Computed values

The (01-12) surface of SrCaBiTaO6 [R3] was studied in r2SCAN meta-GGA, where its γ$_{surf}$ equals 1.0 J/m².

Within HSE06 hybrid DFT, a (100)-oriented surface of Ni$_{7}$In$_{3}$ [C2/m, no. 12] (19.5 Å slab) (remark: doubtful: it includes the strain energy of another functional's geometry) is found to have a γ$_{surf}$ of 1.5 J/m².

Within r²SCAN+rVV10, a (10$\bar{1}$2)-oriented surface of KAl$_{2}$GeAs [P6$_{3}$mc, no. 186] is found to have a γ$_{surf}$ of 0.6 J/m².

Within DFT (PBEsol), a (321)-oriented surface of Mo$_{3}$Re$_{4}$Al [Im$\bar{3}$m, no. 229] is found to have a γ$_{surf}$ of 3.3 J/m².

Within DFT (PBEsol), a (111)-oriented surface of Ti$_{2}$CoPd$_{5}$ [Cmcm, no. 63] is found to have a γ$_{surf}$ of 2.2 J/m².

The (134) surface of ScHfB4 [Immm] was studied in DFT (PBEsol), where its γ$_{surf}$ equals 3.3 J/m².

Within r2SCAN meta-GGA, a (100)-oriented surface of Sr$_{3}$Ni$_{3}$GeP$_{2}$ [Cmc2$_{1}$, no. 36] (nonmagnetic calculation) is found to have a γ$_{surf}$ of 0.7 J/m².

The (331) surface of half-Heusler MnNiSb [F-43m] was studied in r2SCAN meta-GGA, where its γ$_{surf}$ equals 1.4 J/m².